First-principles data

Calculations on p-type carriers in monoclinic Ti₆Sr₂O₁₁N₂ (space group Cm, No. 8) with r²SCAN + spin-orbit coupling (remark: The holes are so heavy that they may hop rather than move in bands, which the calculation assumes) yield a Seebeck coefficient at 600 K (doping 1e+18 per cm³) of 762 μV/K, a Seebeck coefficient at 600 K (doping 1e+19 per cm³) of 563 μV/K, a Seebeck coefficient at 600 K (doping 1e+20 per cm³) of 365 μV/K and a Seebeck coefficient at 600 K (doping 1e+21 per cm³) of 169 μV/K.

Calculations on Co3Ni3Pt2 (space group Pmmn) (2 + 2 superlattice) with DFT (PBEsol) yield a mean distance from Ni to its 12 nearest neighbours of 2.551 Å.

With DFT (r2SCAN), we obtain for Pd4SiSb (space group Pnma) a shear modulus of 34 GPa and a Young's modulus of 95 GPa.

With r²SCAN+rVV10, we obtain for tetragonal SnRb₂I₂Cl₂ (space group I4/mmm, No. 139) a volume of 39.2 Å³ per atom.

With DFT (r2SCAN), we obtain for cubic In₇Sr (space group Fm3̄m, No. 225) a reflectance (450 nm) of 84 %, a reflectance (550 nm) of 86 %, a reflectance (633 nm) of 87 % and a reflectance (650 nm) of 87 %.

Calculations on a small electron polaron in chalcopyrite BeGeP₂ with DFT (r2SCAN) (remark: no self-trapped carrier was found) yield a trapping energy of 0.00 eV.

Calculations on CsN2H5S2O6 (space group P212121) with hybrid DFT (HSE06) yield a calculated least direct gap of 7.09 eV and a calculated band gap with spin-orbit coupling of 7.09 eV.

Calculations on hexagonal AgLuO₂ (space group P6₃/mmc, No. 194) with DFT (r2SCAN) yield a field gradient Vzz (Ag) of -20.1 ×10²¹ V/m², a field gradient's asymmetry (Ag) of 0.00, a field gradient Vzz (Lu) of 23.0 ×10²¹ V/m², a field gradient's asymmetry (Lu) of 0.00, a quadrupole coupling size (Lu) of 1942 MHz and a highest NQR line (Lu) of 416 MHz.

With r²SCAN+rVV10, we obtain for monoclinic RuAuTe₄ (space group P2/m, No. 10) a net magnetic moment of 0.00 μB per atom.

With PET-MAD-S 1.6 (machine-learned potential), we obtain for trigonal RaAs₂O₆ (space group P3̄1m, No. 162) (+1.6% uniaxial strain along [1-100]) a volume of 14.1 Å³ per atom.

With r²SCAN+rVV10, we obtain for monoclinic GeP a rms displacement at 298 K (Ge, a) of 0.118 Å, a rms displacement at 298 K (Ge, b) of 0.085 Å, a rms displacement at 298 K (Ge, c) of 0.108 Å, a rms displacement at 298 K (P, a) of 0.118 Å, a rms displacement at 298 K (P, b) of 0.090 Å and a rms displacement at 298 K (P, c) of 0.110 Å.

With DFT (r2SCAN), we obtain for Sr2Pt3AgSb4 (space group P-4m2) a wavelength (dip in reflectance) of 510 nm and a reflectance (dip in reflectance) of 34 %.

Calculations on Co2VSn (space group Fm-3m) with DFT (r2SCAN) yield an electrons per atom (filled shells, Co 3d) of 7.9, a band centre from the Fermi level (filled shells, Co 3d) of -2.41 eV, an electrons per atom (filled shells, V 3d) of 4.0, a band centre from the Fermi level (filled shells, V 3d) of -2.16 eV, an electrons per atom (filled shells, Sn 5s) of 1.3 and a band centre from the Fermi level (filled shells, Sn 5s) of -9.25 eV.

With DFT (r2SCAN), we obtain for trigonal ordered Sr₀.₅Ca₀.₅AuZn (space group P3̄m1, No. 164) a colour CIELAB (L*) of 81, a colour CIELAB (a*) of 1, a colour CIELAB (b*) of -3 and a colour CIELAB (C*) of 3.

Calculations on tetragonal Ga₂In (space group I4/mmm, No. 139) (+2% uniaxial strain along [100]) with HSEsol (remark: doubtful: the k-mesh, or the interpolation on it, may be too coarse) yield a density of states within about 0.2 eV of the Fermi level of 0.307 states/eV per atom and a mean Fermi velocity of 13.40 10⁵ m/s.

Calculations on tetragonal InPd₂Y₂ (space group P4/mbm, No. 127) with hybrid DFT (HSE06) yield a volume of 22.1 Å³ per atom.